{"formula": "PtPd2As", "sg": "Cmcm, No. 63", "xc": "r2SCAN", "bare plasma frequency ω_pl [eV]": 4.69, "√⟨v_F²⟩ [×10⁵ m/s]": 5.93, "electrical resistivity times electron MFP [×10⁻¹⁶ Ω m²]": 14.0, "minimum plasma frequency [eV]": 3.96, "maximum Drude plasma frequency [eV]": 5.61, "resistivity–mean free path product along the best axis [×10⁻¹⁶ Ω m²]": 9.91}
{"formula": "Fe3VTi2", "sg": "P4/mmm, No. 123", "xc": "r2SCAN", "bare plasma frequency ω_pl [eV]": 5.09, "√⟨v_F²⟩ [×10⁵ m/s]": 4.75, "electrical resistivity times electron MFP [×10⁻¹⁶ Ω m²]": 9.59, "minimum plasma frequency [eV]": 5.05, "maximum Drude plasma frequency [eV]": 5.11, "resistivity–mean free path product along the best axis [×10⁻¹⁶ Ω m²]": 9.46}
{"formula": "AlAg3Ca2", "sg": "Fmmm, No. 69", "xc": "r2SCAN", "bare plasma frequency ω_pl [eV]": 4.62, "√⟨v_F²⟩ [×10⁵ m/s]": 5.16, "electrical resistivity times electron MFP [×10⁻¹⁶ Ω m²]": 14.9, "minimum plasma frequency [eV]": 4.36, "maximum Drude plasma frequency [eV]": 4.79, "resistivity–mean free path product along the best axis [×10⁻¹⁶ Ω m²]": 13.6}
{"formula": "Zn5Rh2Sr5", "sg": "C2/m, No. 12", "xc": "r2SCAN", "bare plasma frequency ω_pl [eV]": 2.97, "√⟨v_F²⟩ [×10⁵ m/s]": 4.20, "electrical resistivity times electron MFP [×10⁻¹⁶ Ω m²]": 27.0, "minimum plasma frequency [eV]": 2.19, "maximum Drude plasma frequency [eV]": 3.49, "resistivity–mean free path product along the best axis [×10⁻¹⁶ Ω m²]": 22.1}
{"formula": "AlPt2ScSr", "sg": "I-4m2, No. 119", "xc": "r2SCAN", "bare plasma frequency ω_pl [eV]": 3.92, "√⟨v_F²⟩ [×10⁵ m/s]": 4.65, "electrical resistivity times electron MFP [×10⁻¹⁶ Ω m²]": 16.3, "minimum plasma frequency [eV]": 3.84, "maximum Drude plasma frequency [eV]": 3.95, "resistivity–mean free path product along the best axis [×10⁻¹⁶ Ω m²]": 15.4}
{"formula": "Nb5Ta2Ti5", "sg": "C2/m, No. 12", "xc": "r2SCAN", "bare plasma frequency ω_pl [eV]": 3.00, "√⟨v_F²⟩ [×10⁵ m/s]": 2.13, "electrical resistivity times electron MFP [×10⁻¹⁶ Ω m²]": 13.2, "minimum plasma frequency [eV]": 2.80, "maximum Drude plasma frequency [eV]": 3.27, "resistivity–mean free path product along the best axis [×10⁻¹⁶ Ω m²]": 12.2}
{"formula": "In2AgMg6", "sg": "P-62m, No. 189", "xc": "r2SCAN", "bare plasma frequency ω_pl [eV]": 5.32, "√⟨v_F²⟩ [×10⁵ m/s]": 8.17, "electrical resistivity times electron MFP [×10⁻¹⁶ Ω m²]": 15.4, "minimum plasma frequency [eV]": 4.75, "maximum Drude plasma frequency [eV]": 6.30, "resistivity–mean free path product along the best axis [×10⁻¹⁶ Ω m²]": 12.2}
{"formula": "La2IrIn", "sg": "P4/mmm", "xc": "r2SCAN", "bare plasma frequency ω_pl [eV]": 4.24, "√⟨v_F²⟩ [×10⁵ m/s]": 5.30, "electrical resistivity times electron MFP [×10⁻¹⁶ Ω m²]": 15.7, "minimum plasma frequency [eV]": 3.15, "maximum Drude plasma frequency [eV]": 4.69, "resistivity–mean free path product along the best axis [×10⁻¹⁶ Ω m²]": 12.8}
{"formula": "PtIr2Fe", "sg": "P2/m, No. 10", "xc": "r2SCAN", "bare plasma frequency ω_pl [eV]": 5.52, "√⟨v_F²⟩ [×10⁵ m/s]": 4.87, "electrical resistivity times electron MFP [×10⁻¹⁶ Ω m²]": 8.75, "minimum plasma frequency [eV]": 4.09, "maximum Drude plasma frequency [eV]": 7.19, "resistivity–mean free path product along the best axis [×10⁻¹⁶ Ω m²]": 5.45}
{"formula": "TmAu3Al7", "sg": "R-3c", "xc": "r2SCAN", "bare plasma frequency ω_pl [eV]": 3.53, "√⟨v_F²⟩ [×10⁵ m/s]": 6.88, "electrical resistivity times electron MFP [×10⁻¹⁶ Ω m²]": 28.7, "minimum plasma frequency [eV]": 2.14, "maximum Drude plasma frequency [eV]": 4.05, "resistivity–mean free path product along the best axis [×10⁻¹⁶ Ω m²]": 22.5}
{"formula": "SnRu2La5", "sg": "I4/mcm, No. 140", "xc": "r2SCAN", "bare plasma frequency ω_pl [eV]": 2.29, "√⟨v_F²⟩ [×10⁵ m/s]": 2.32, "electrical resistivity times electron MFP [×10⁻¹⁶ Ω m²]": 23.6, "minimum plasma frequency [eV]": 2.05, "maximum Drude plasma frequency [eV]": 2.40, "resistivity–mean free path product along the best axis [×10⁻¹⁶ Ω m²]": 21.9}
{"formula": "TaTiC2", "sg": "R-3m, No. 166", "xc": "r2SCAN", "bare plasma frequency ω_pl [eV]": 6.28, "√⟨v_F²⟩ [×10⁵ m/s]": 7.53, "electrical resistivity times electron MFP [×10⁻¹⁶ Ω m²]": 9.71, "minimum plasma frequency [eV]": 6.19, "maximum Drude plasma frequency [eV]": 6.46, "resistivity–mean free path product along the best axis [×10⁻¹⁶ Ω m²]": 9.26}
{"formula": "RuSrBa2O6", "sg": "Fm-3m, No. 225", "xc": "r2SCAN", "bare plasma frequency ω_pl [eV]": 1.27, "√⟨v_F²⟩ [×10⁵ m/s]": 1.19, "electrical resistivity times electron MFP [×10⁻¹⁶ Ω m²]": 39.3, "current spin polarisation P [%]": 100}
{"formula": "In2ZnRh4Y", "sg": "P4/mmm, No. 123", "xc": "r2SCAN", "bare plasma frequency ω_pl [eV]": 3.51, "√⟨v_F²⟩ [×10⁵ m/s]": 6.88, "electrical resistivity times electron MFP [×10⁻¹⁶ Ω m²]": 28.7, "minimum plasma frequency [eV]": 3.46, "maximum Drude plasma frequency [eV]": 3.54, "resistivity–mean free path product along the best axis [×10⁻¹⁶ Ω m²]": 28.7}
{"formula": "Al3Au9Sr2", "sg": "C2/c, No. 15", "xc": "r2SCAN", "bare plasma frequency ω_pl [eV]": 3.81, "√⟨v_F²⟩ [×10⁵ m/s]": 5.80, "electrical resistivity times electron MFP [×10⁻¹⁶ Ω m²]": 21.1, "minimum plasma frequency [eV]": 3.09, "maximum Drude plasma frequency [eV]": 4.26, "resistivity–mean free path product along the best axis [×10⁻¹⁶ Ω m²]": 17.2}
{"formula": "Ga4CuPdSc2", "sg": "Amm2, No. 38", "xc": "r2SCAN", "bare plasma frequency ω_pl [eV]": 3.28, "√⟨v_F²⟩ [×10⁵ m/s]": 4.74, "electrical resistivity times electron MFP [×10⁻¹⁶ Ω m²]": 24.7, "minimum plasma frequency [eV]": 2.33, "maximum Drude plasma frequency [eV]": 3.72, "resistivity–mean free path product along the best axis [×10⁻¹⁶ Ω m²]": 19.2}
{"formula": "Al4Au3Sr2Sb", "sg": "P-4m2, No. 115", "xc": "r2SCAN", "bare plasma frequency ω_pl [eV]": 4.22, "√⟨v_F²⟩ [×10⁵ m/s]": 6.14, "electrical resistivity times electron MFP [×10⁻¹⁶ Ω m²]": 18.2, "minimum plasma frequency [eV]": 2.47, "maximum Drude plasma frequency [eV]": 4.86, "resistivity–mean free path product along the best axis [×10⁻¹⁶ Ω m²]": 13.9}
{"formula": "BaSbF", "sg": "P21/m, No. 11", "xc": "r2SCAN+rVV10", "bare plasma frequency ω_pl [eV]": 1.59, "√⟨v_F²⟩ [×10⁵ m/s]": 5.53, "electrical resistivity times electron MFP [×10⁻¹⁶ Ω m²]": 135, "minimum plasma frequency [eV]": 0.40, "maximum Drude plasma frequency [eV]": 2.43, "resistivity–mean free path product along the best axis [×10⁻¹⁶ Ω m²]": 67.1}
{"formula": "Bi2Th", "sg": "P4/nmm, No. 129", "xc": "r2SCAN+rVV10", "bare plasma frequency ω_pl [eV]": 4.55, "√⟨v_F²⟩ [×10⁵ m/s]": 8.74, "electrical resistivity times electron MFP [×10⁻¹⁶ Ω m²]": 22.7, "minimum plasma frequency [eV]": 2.98, "maximum Drude plasma frequency [eV]": 5.17, "resistivity–mean free path product along the best axis [×10⁻¹⁶ Ω m²]": 18.3}
{"formula": "Sn4AgCo", "sg": "C2/c, No. 15", "xc": "r2SCAN", "bare plasma frequency ω_pl [eV]": 3.67, "√⟨v_F²⟩ [×10⁵ m/s]": 5.11, "electrical resistivity times electron MFP [×10⁻¹⁶ Ω m²]": 21.0, "minimum plasma frequency [eV]": 3.05, "maximum Drude plasma frequency [eV]": 4.20, "resistivity–mean free path product along the best axis [×10⁻¹⁶ Ω m²]": 16.0}
{"formula": "AgIr2Ca6", "sg": "Immm, No. 71", "xc": "r2SCAN", "bare plasma frequency ω_pl [eV]": 2.22, "√⟨v_F²⟩ [×10⁵ m/s]": 3.21, "electrical resistivity times electron MFP [×10⁻¹⁶ Ω m²]": 34.2, "minimum plasma frequency [eV]": 2.14, "maximum Drude plasma frequency [eV]": 2.29, "resistivity–mean free path product along the best axis [×10⁻¹⁶ Ω m²]": 31.6}
{"formula": "La3Ba", "sg": "P4/mmm, No. 123", "xc": "r2SCAN", "bare plasma frequency ω_pl [eV]": 2.41, "√⟨v_F²⟩ [×10⁵ m/s]": 3.16, "electrical resistivity times electron MFP [×10⁻¹⁶ Ω m²]": 29.0, "minimum plasma frequency [eV]": 1.91, "maximum Drude plasma frequency [eV]": 2.62, "resistivity–mean free path product along the best axis [×10⁻¹⁶ Ω m²]": 25.6}
{"formula": "Rh2Mg4Sr", "sg": "P42/mnm, No. 136", "xc": "r2SCAN", "bare plasma frequency ω_pl [eV]": 4.28, "√⟨v_F²⟩ [×10⁵ m/s]": 6.12, "electrical resistivity times electron MFP [×10⁻¹⁶ Ω m²]": 17.8, "minimum plasma frequency [eV]": 4.05, "maximum Drude plasma frequency [eV]": 4.39, "resistivity–mean free path product along the best axis [×10⁻¹⁶ Ω m²]": 17.7}
{"formula": "MgZrTi2", "sg": "P4mm", "xc": "r2SCAN", "bare plasma frequency ω_pl [eV]": 2.65, "√⟨v_F²⟩ [×10⁵ m/s]": 2.69, "electrical resistivity times electron MFP [×10⁻¹⁶ Ω m²]": 21.8, "minimum plasma frequency [eV]": 2.44, "maximum Drude plasma frequency [eV]": 2.76, "resistivity–mean free path product along the best axis [×10⁻¹⁶ Ω m²]": 19.7}